compound; symmetry; case; method; remark; result
FeAgNi; I4mm; -; DFT-PBEsol; -; softest optical mode frequency at q = 0 (negative if unstable) 125.7 cm⁻¹
Gd2MgO4; P21/m; -; DFT (r2SCAN); -; formation enthalpy -3.44 eV atom⁻¹
triclinic Ca₇Ge₄Cl₂₈; P1̄; gap: G0W0; derived from HSE06, and from the Bethe-Salpeter equation (on r²SCAN's bands, from G0W0's gap), with any spin-orbit correction; -; lowest bright exciton energy (incl. any SOC shift) 5.00 eV
monoclinic La₂YScSb₄ (lanthanum yttrium scandium antimonide); P2/m; -; r²SCAN+rVV10; -; "interband imaginary permittivity ε″ at 3 eV 12; interband imaginary permittivity ε″ at 5 eV 9.2"
monoclinic UI₂Br₂; C2/c; -; r²SCAN+rVV10; -; "magnitude of the Br quadrupole coupling constant 77.3 MHz; max. NQR freq. (Br) 39.4 MHz"
monoclinic Sn₆TeSe₂S₃; C2/m; -; r²SCAN+rVV10; -; "modulus of rigidity 20.5 GPa; modulus of elasticity in tension 52.3 GPa; Poisson's ratio σ 0.28; density 5.66 g/cm³; modulus of hydrostatic compression 37.8 GPa; universal anisotropy index A^U 2.4"
tetragonal ZrSnSe₂S₂; P4̄; neutral missing Sn atom (next to 4 S), 24-site supercell, all Δμ = 0 relative to the elemental phases; DFT (r2SCAN); -; E_form 3.35 eV
orthorhombic BaLaAgTe₂Se; Cmcm; -; r²SCAN+rVV10; -; "mh* (∥ a) 0.59 mₑ; b-axis hole mass mh,b 0.68 mₑ; hole effective mass along c 1.4 mₑ"
monoclinic NaLiSb₂S₄; C2; -; r²SCAN shifted to the HSE06 gap; -; "n∞ 2.84; high-frequency relative permittivity 8.06; real part of the complex refractive index at 589 nm 3.32; birefringence Δn at long wavelengths 0.394; birefringence (λ = 589 nm) 0.462; direct absorption onset at α = 1 μm⁻¹ 1.63 eV"
CdGe2I6; C2/m; -; rVV10; -; softest optical mode frequency at q = 0 (negative if unstable) 34.55 cm⁻¹
Cu0.5Ag1.5O; Pn-3m; random alloy; DFT (r2SCAN); -; formation enthalpy -0.24 eV atom⁻¹
tetragonal Ca₄SiSb; P4/mmm; -; DFT (r2SCAN); -; "number of electrons in occupied 3p states per Si atom 4.5; occupied Si 3p band center relative to the Fermi level -1.88 eV; number of electrons in occupied 5s states per Sb atom 1.8; occupied Sb 5s band center relative to the Fermi level -9.86 eV; number of electrons in occupied 5p states per Sb atom 5.0; occupied Sb 5p band center relative to the Fermi level -3.01 eV"
tetragonal MgHg₄S₅ (magnesium mercury sulfide); I4̄m2; -; r²SCAN+rVV10; -; "modulus of rigidity 14.3 GPa; modulus of elasticity in tension 39.9 GPa; Poisson's ratio σ 0.39; density 6.57 g/cm³; modulus of hydrostatic compression 61.5 GPa; universal anisotropy index A^U 1.5"
Ag2ZnSnTe4; I-42m; -; PET-MAD-S 1.6 (machine-learned potential); -; softest optical mode frequency at q = 0 (negative if unstable) 39.99 cm⁻¹
monoclinic ZrO2; P21/c; Al on Zr's site next to Ga on Zr's site; hybrid DFT (HSE06); -; "metastable (0/−) charge transition level above the VBM 2.14 eV; metastable (0/−) charge transition level below the CBM 3.06 eV; metastable (−/2−) charge transition level above the VBM 1.17 eV; metastable (−/2−) charge transition level below the CBM 4.04 eV"
triclinic KCu₂TeCl₈; P1̄; -; r²SCAN+U+rVV10; -; "magnitude of the Cu quadrupole coupling constant 35.9 MHz; max. NQR freq. (Cu) 18.4 MHz; electric field gradient Vzz at Te -9.84 ×10²¹ V/m²; EFG asymmetry parameter η at the Te site 0.51"
Cs2MgC2O6; R-3m; -; DFT-PBEsol; doubtful: it relaxed to a cell whose proportions differ from the given one's by over 8%; "softest optical mode frequency at q = 0 (negative if unstable) 49.52 cm⁻¹; average electronic part of the relative permittivity 2.759; long-wavelength index of refraction (isotropic average) 1.661; birefringence (ne − no) -0.161"
cubic Ti₆PtGa intermetallic; Pm3̄; -; DFT (r2SCAN); -; "volume-normalised absorption cross-section of a small spherical particle in water over 400–700 nm 17 μm²/μm³; volume-normalised absorption cross-section of a small spherical particle in water over 700–1350 nm 3.2 μm²/μm³"
rutile GeO2; P42/mnm; F on O's site next to N on O's site; hybrid DFT (HSE06); -; "metastable (3+/2+) charge transition level above the VBM 0.17 eV; metastable (3+/2+) charge transition level below the CBM 3.57 eV"
cubic NiAlGe (nickel aluminum germanide); F4̄3m; -; MACE-MPA-0 (machine-learned potential); -; volume 15.1 Å^3/atom
monoclinic Si₆CGe₅; C2; -; hybrid DFT (HSE06); -; formation enthalpy 0.11 eV atom⁻¹
tetragonal MgPd₅Te (magnesium palladium telluride); P4/mmm; -; DFT (r2SCAN); -; "color coordinate L* 83; color coordinate a* 0.00; color parameter b* 3; metric chroma C*ab 3"
Cs3(B12H12)Cl; R-3m; -; DFT (r2SCAN); without LO-TO splitting; ω_max(Γ) 2606 cm⁻¹
Zr11Co4Cu9; Cmmm; -; DFT (r2SCAN); -; volume 16.5 Å^3/atom